First-principles data

the study of adsorption in HSE06 (starting from r2SCAN's structures) gives the (010) surface of Lu2S3 (space group Fddd) an E_ads(S) from HSE06 of 0.19 eV. r2SCAN+U gives trigonal CrMoO3 (space group P-3) a max. atomic moment of 2.44 Bohr magnetons, a μ_0M of 0.00 T and an energy of the lowest non-ferromagnetic order relative to the ferromagnetic state of -184 meV per magnetic atom. DFT (r2SCAN) gives orthorhombic LaMg7Al5 (space group Imm2) an interband ε_2 at 3 eV of 10 and an interband ε_2 at 5 eV of 2.6. r2SCAN+rVV10 with HSE06 band edges gives Ca2Ge(011) (Pnma) grown on AlSb(110) (F-43m) a valence-band offset (Ca2Ge minus AlSb) of 0.32 eV and a conduction-band offset (Ca2Ge minus AlSb) of -0.54 eV. r2SCAN+rVV10 predicts that rhombohedral Sn3Bi2Sb6 (space group R-3m) has an interband ε_2 at 3 eV of 6.6 and an interband ε_2 at 5 eV of 3.5. DFT (r2SCAN) predicts that tetragonal TiCoNi2Ge2 (space group P4mm) (with the lattice vectors of TiPdNi2Ge2) has a transverse wave speed c_T in a polycrystalline solid of 2.685 km/s and a Debye temperature derived from elastic moduli of 372.5 K. DFT (r2SCAN) predicts that orthorhombic YPt3Al5 (space group Pnma) has a density of states at the Fermi level of 0.31 per eV per atom. r2SCAN+rVV10 gives tetragonal In2TeSe2 (space group I41md) a selenium electric field gradient (V_zz) of -6.99 ×10²¹ V/m² and a (V_xx − V_yy)/V_zz at the Se site of 0.40.